We ran r²SCAN on orthorhombic AlZn3La2 in Imm2, #44 and found that its Al 3p PDOS per atom integrated over occupied states is 2.7 and its aluminum 3p band centre (filled states only, Fermi level at zero) is -1.62 eV.
We ran r²SCAN on monoclinic AgPd2Sr2 in C2/c, #15 and found that its Pd 4d PDOS per atom integrated over occupied states is 9.7, its palladium 4d band centre (filled states only, Fermi level at zero) is -2.63 eV, its Ag 4d PDOS per atom integrated over occupied states is 9.9 and its silver 4d band centre (filled states only, Fermi level at zero) is -4.89 eV.
We ran r²SCAN on YSbO4 in I41/a and found that its O 2p PDOS per atom integrated over occupied states is 5.0 and its centroid of the occupied O 2p PDOS (E_VBM = 0) is -1.93 eV.
When HfTiMnRh in F-43m is calculated with r²SCAN, the Rh 4d PDOS per atom integrated over occupied states is 8.2 and the rhodium 4d band centre (filled states only, Fermi level at zero) is -3.90 eV.
We ran r²SCAN on SrLaMgNbO6 in I-4 and found that its La 5d PDOS per atom integrated over occupied states is 1.1, its centroid of the occupied La 5d PDOS (E_VBM = 0) is -2.40 eV, its La 4f PDOS per atom integrated over occupied states is 0.2, its centroid of the occupied La 4f PDOS (E_VBM = 0) is -1.43 eV, its Nb 4d PDOS per atom integrated over occupied states is 2.5 and its centroid of the occupied Nb 4d PDOS (E_VBM = 0) is -3.35 eV.
When monoclinic Hf3TeBr7 in Cm, #8 is calculated with r2SCAN+rVV10, the Hf 5d PDOS per atom integrated over occupied states is 2.8, the Te 5s PDOS per atom integrated over occupied states is 1.8, the centroid of the occupied Te 5s PDOS (E_VBM = 0) is -11.06 eV, the Te 5p PDOS per atom integrated over occupied states is 4.3, the centroid of the occupied Te 5p PDOS (E_VBM = 0) is -2.50 eV and the Br 4p PDOS per atom integrated over occupied states is 5.3.
We ran r²SCAN on Pd8AgAs2 in Cm and found that its Pd 4d PDOS per atom integrated over occupied states is 9.3, its palladium 4d band centre (filled states only, Fermi level at zero) is -2.73 eV, its Ag 4d PDOS per atom integrated over occupied states is 9.8, its silver 4d band centre (filled states only, Fermi level at zero) is -4.10 eV, its As 4s PDOS per atom integrated over occupied states is 1.6 and its arsenic 4s band centre (filled states only, Fermi level at zero) is -12.07 eV.
When AgRuCl6 in R-3 is calculated with r²SCAN, the Ag 4d PDOS per atom integrated over occupied states is 9.8, the centroid of the occupied Ag 4d PDOS (E_VBM = 0) is -2.20 eV, the Ru 4d PDOS per atom integrated over occupied states is 6.1, the centroid of the occupied Ru 4d PDOS (E_VBM = 0) is -3.77 eV, the Cl 3p PDOS per atom integrated over occupied states is 5.3 and the centroid of the occupied Cl 3p PDOS (E_VBM = 0) is -2.37 eV.
When LaAgSb2 in P4/nmm is calculated with r2SCAN+rVV10, the La 5d PDOS per atom integrated over occupied states is 2.2, the lanthanum 5d band centre (filled states only, Fermi level at zero) is -2.45 eV, the La 4f PDOS per atom integrated over occupied states is 0.2, the lanthanum 4f band centre (filled states only, Fermi level at zero) is -1.33 eV, the Ag 4d PDOS per atom integrated over occupied states is 9.8 and the silver 4d band centre (filled states only, Fermi level at zero) is -4.75 eV.
When tetragonal Zn2Rh4VGe in P4/mmm, #123 is calculated with r²SCAN, the Ge 4s PDOS per atom integrated over occupied states is 1.4, the germanium 4s band centre (filled states only, Fermi level at zero) is -10.25 eV, the Ge 4p PDOS per atom integrated over occupied states is 2.9 and the germanium 4p band centre (filled states only, Fermi level at zero) is -4.99 eV.
When tetragonal Ga8ZnAg5 in I-4, #82 is calculated with r²SCAN, the Ag 4d PDOS per atom integrated over occupied states is 9.7, the silver 4d band centre (filled states only, Fermi level at zero) is -5.36 eV, the Zn 3d PDOS per atom integrated over occupied states is 9.9, the zinc 3d band centre (filled states only, Fermi level at zero) is -7.90 eV, the Ga 4s PDOS per atom integrated over occupied states is 1.3 and the gallium 4s band centre (filled states only, Fermi level at zero) is -6.13 eV.
We ran r²SCAN on Gd2IrPb in P4/mmm and found that its Pb 6s PDOS per atom integrated over occupied states is 1.6, its lead 6s band centre (filled states only, Fermi level at zero) is -8.71 eV, its Pb 6p PDOS per atom integrated over occupied states is 2.7 and its lead 6p band centre (filled states only, Fermi level at zero) is -2.20 eV.